First-principles data

We ran r2SCAN+U on NiIr3O6 [#10] and found that its total spin moment is 1.62 μB/formula unit.

We ran rMS-RPBEl on Ir12Co2Ni [#87] (remark: another spin order may be lower) and found that its magnetic moment is 4.71 μB/formula unit.

When Ti2ReIr2CoAl2 [#115] is calculated with AM05, the total spin moment is 0.00 μB/formula unit.

We ran r2SCAN meta-GGA on La2Cu2I [#187] and found that its net magnetic moment is 0.00 μB/formula unit.

We ran r2SCAN meta-GGA on Sc2RhAl3 [P63/mmc] and found that its net moment per formula unit is 0.33 μB.

We ran r2SCAN meta-GGA on ThCr2Si2-type LaCo2P2 [I4/mmm] (remark: the magnetic order is undecided) and found that its magnetic moment is 1.34 μB/formula unit.

When ZnTiN2 [#186] is calculated with r2SCAN meta-GGA, the magnetic moment per formula unit is 0.00 μB.

When SrB2S4 [#148] is calculated with r2SCAN meta-GGA, the magnetic moment is 0.00 μB per formula unit.

We ran r2SCAN meta-GGA on V2CH2 [P-3m1] and found that its total magnetic moment is 0.00 μB per formula unit.

When AgTaS3 [#63] is calculated with r2SCAN+rVV10, the magnetic moment is 0.00 μB per formula unit.

When Sr5O4(O2) [#12] is calculated with HSEsol, the magnetic moment is 0.00 μB per formula unit.

We ran r2SCAN+rVV10 on Pb31CrSe32 [#42] (remark: the magnetic order is undecided) and found that its M_tot per f.u. is 4.00 μ_B.

We ran GGA-PBE on NbS [#62] and found that its magnetic moment is 0.00 μB per formula unit.

We ran HSE06+D3 on SnPTe3 [#148] and found that its total spin moment is 0.00 μB/formula unit.

When Ti3CoIr2GaAl2 [#38] is calculated with r2SCAN meta-GGA, the net moment per formula unit is 0.00 μB.

When Cr3NiBi4 [#164] is calculated with LAK (remark: another spin order may be lower), the total spin moment per formula unit is 10.83 μB.

When YTi2O5F [#8] is calculated with r2SCAN meta-GGA, the magnetic moment per formula unit is 0.00 μB.

We ran r2SCAN+U on gamma-Na2UF6 and found that its magnetic moment is 0.00 μB/formula unit.

When MnRuCu3As [P4/nmm] is calculated with r2SCAN meta-GGA (remark: the magnetic order is undecided), the total magnetic moment is 0.00 μB per formula unit.

When Cu4VPCl6 [#216] is calculated with r2SCAN+U, the total spin moment is 0.00 μB per formula unit.

We ran r2SCAN+U on ZnMn2O6 [#162] and found that its total spin moment per formula unit is 4.00 μB.

When Co2AgAl [P3m1] is calculated with GGA-PBEsol (remark: another spin order may be lower), the total spin moment per formula unit is 3.13 μB.

We ran HSE06 hybrid DFT on Fe4Pt3Pd [#2] (remark: another spin order may be lower) and found that its total spin moment is 14.89 μB/formula unit.

We ran HSE06+D3 on YBi2O2Cl5 [#63] and found that its total spin moment per formula unit is 0.00 μB.